{"formula": "Pd3Sr4Ge", "sg": "Pmm2, #25", "xc": "r²SCAN", "average interband ε₂ between 800 and 2500 nm": 21}